DFT results

compound  space group  case  theory  remark  result
Ti3C2P  P63/mmc, #194  -  r2SCAN  -  states at the Fermi level per eV per atom of its element (Ti 3d) 0.60; states at the Fermi level per eV per atom of its element (C 2p) 0.085; states at the Fermi level per eV per atom of its element (P 3p) 0.24
RhPdIn2  Fm-3m  (110) surface  r2SCAN  on (110), next to Pd and Rh  energy of H2's fragments side by side in r2SCAN -0.32 eV
C12H16O2  P21/c, #14  -  HSE06  -  calculated least direct gap 5.05 eV; calculated band gap with spin-orbit coupling 5.03 eV
SrGaN  P4/nmm, #129  -  HSE12s  -  lowest optical phonon at the zone centre (negative if imaginary) 60.80 cm⁻¹
ordered zinc-blende In0.5Ga0.5As  -  diffusion of interstitial Br, 1+ charge state  RPA+ on HSE06's orbitals  The program warned of gap_may_close; not checked against measurements  migration barrier (within the (0 0 1) plane) 1.22 eV
C5Si3  Amm2, #38  -  r2SCAN  -  lowest optical phonon at the zone centre (negative if imaginary) -48.50 cm⁻¹
ZrO2(100) [Pca21] with a Mo3Ge(100) [Pm-3n] overlayer  -  -  r2SCAN+rVV10  this method failed a lab check: work of separation  work of separation 2.15 J/m²
AgCu2PuCl8  P-1, #2  -  r2SCAN+rVV10  -  mean electron mass 6.30 electron masses
CaMgPd2Si2  P-3m1, #164  ε_[11-20] = -0.5%, uniaxial  r2SCAN  -  mean transverse strain 0.140 %
BiInO3  Pnma, #62  vacancy on the Bi sublattice, at the chemical potential limit most favorable to the defect  r2SCAN with HSE06 band edges  further charges may be stable; The perfect crystal gains by a distortion that a defect or a carrier set off in another calculation, so it is probably unstable at 0 K, and these numbers are for the undistorted form  formation energy with Fermi level at valence band top (charge +1) 2.77 eV; formation energy with Fermi level at valence band top (charge -1) 4.43 eV; formation energy with Fermi level at valence band top (charge -3) 6.29 eV
Ba2Pd4AgGe3  P-4m2, #115  -  r2SCAN  -  interband ε2 (0.5 eV) 71; interband ε2 (0.75 eV) 43; interband ε2 (1 eV) 25; interband ε2 (1.25 eV) 18; interband ε2 (1.5 eV) 16; interband ε2 (2 eV) 11
In0.4375Ga0.5625As0.75Sb0.25/In0.375Al0.0625Ga0.5625As0.5625Sb0.4375 heterojunction, pseudomorphic on InP(001)  -  -  HSE06 + spin-orbit coupling  -  electron barrier from the first layer into the second 0.213 eV; hole barrier from the first layer into the second -0.125 eV; calculated first layer's gap 0.437 eV; calculated second layer's gap 0.525 eV
Eu2Pt3Sn5  Cmc21  -  r2SCAN  -  electrons per atom (filled shells, Eu 5d) 1.9; band centre from the Fermi level (filled shells, Eu 5d) -3.47 eV; electrons per atom (filled shells, Eu 4f) 6.8; band centre from the Fermi level (filled shells, Eu 4f) -0.35 eV; electrons per atom (filled shells, Pt 5d) 9.0; band centre from the Fermi level (filled shells, Pt 5d) -3.66 eV
NiIrGe2  Pmc21, #26  1/1 SL  PBEsol  -  energy of formation -0.37 eV per atom
MgCuNiIn  F-43m  -  PBEsol  -  energy of formation -0.16 eV per atom
RbSrTiCl6  Cc, #9  -  r2SCAN+U+rVV10 shifted to the HSE06 gap  -  refractive index at long wavelengths 1.78; electronic permittivity 3.17; refractive index at 589 nm 1.82; birefringence at long wavelengths 0.032; birefringence at 589 nm 0.036; onset of direct absorption at 1 per μm 2.86 eV
K5BiO5  C2/c  -  r2SCAN  -  energy above hull 0.0 meV/atom; cohesive energy 3.31 eV/atom; density 3.74 g/cm³; formation energy with spin-orbit coupling -1.384 eV/atom
alpha-Ti  P63/mmc  Zn substituting for Ti, 1 in 36  LDA  -  density of states within about 0.4 eV of the Fermi level 1.321 states/eV per atom
CaTi2O5  Pbam  -  r2SCAN  -  electron Frohlich coupling 3.83; electron polaron binding 337 meV; mean longitudinal polar phonon 83 meV
Ag2ZnIn2S5  Cm, #8  vacancy on the Zn sublattice  r2SCAN with HSE06 band edges  further charges may be stable  transition level above valence band (-1/-2) 0.98 eV; transition level below conduction band (-1/-2) 0.26 eV
Hg2TcCl8  C2/m, #12  -  HSE06  -  calculated band gap 2.60 eV
C19H14F6N2  P-1, #2  external pressure of 1 GPa  LDA  -  hole mass (harmonic mean over directions) 2.897 m_e
Ba2Al3Ge  P-6m2  -  SevenNet-0 (machine-learned potential)  -  elastic constant C44 11.03 GPa; Poisson's ratio (Hill average) 0.340; longitudinal speed of sound in a polycrystal 3.496 km/s; transverse speed of sound in a polycrystal 1.721 km/s; elastic Debye temperature 184.3 K
MgPd5Ag2  I4/mmm, #139  -  r2SCAN  -  shear modulus 45.5 GPa; Young's modulus 123 GPa; Poisson ratio 0.35; density 10.3 g/cm³; hydrostatic bulk modulus 141 GPa; universal anisotropy index 1.4